Computed values

## fcc Cu(110)/rhombohedral BaTiO3(11-20) stack
r²SCAN+rVV10 results
shortest nearest-neighbor distance across the interface: 1.94 Å
dipole potential step across the interface: 0.98 eV

## C2/m Nb6C5(110) on I4/mmm BaO2(110)
r²SCAN+rVV10 results
shortest nearest-neighbor distance across the interface: 1.81 Å
dipole potential step across the interface: 1.21 eV

## body-centered cubic Ta(100)/orthorhombic AlInN2(010) [wurtzite (10-10)] stack
r²SCAN+rVV10 results
shortest nearest-neighbor distance across the interface: 2.02 Å
dipole potential step across the interface: 0.237 eV

## cubic C(110)/half-Heusler TaRuSb(110) stack
r²SCAN+rVV10 results
shortest nearest-neighbor distance across the interface: 2.14 Å